Computed values

Si (P2_1/m), at 4 GPa by PET-OMAD-S (machine-learned potential) -> average κL at room temperature 28.07 W/m-K, mean κ_lat of the monoisotopic crystal at room temperature 28.65 W/m-K; vs experiment: Si (cubic, Fd-3m) at ambient pressure: thermal conductivity 1.56 W/(cm K)
sodium cadmium oxide Na2CdO2 (I4/mmm) by r²SCAN -> average κL at room temperature 5.284 W/m-K, κph(300 K) perpendicular to the c axis 4.803 W/m-K, lattice thermal conductivity in the c direction at room temperature 6.246 W/m-K, mean κ_lat of the monoisotopic crystal at room temperature 5.355 W/m-K